{"compound": "monoclinic Zn2GeAs3", "space_group": "Cc", "method": "r2SCAN", "formation energy [eV atom⁻¹]": -0.17}
{"compound": "trigonal NaLiGeF6", "space_group": "P312", "method": "SOGGA11", "remark": "doubtful: it includes the strain energy of another functional's geometry", "formation energy [eV atom⁻¹]": -2.55}